DFT results

Q: What does r2SCAN give for Sn2IrCa2 (#12)?
A: The calculated band gap is 0.00 eV.

Q: What does r2SCAN give for CdMo6Se8 (R-3)?
A: The calculated band gap is 0.00 eV.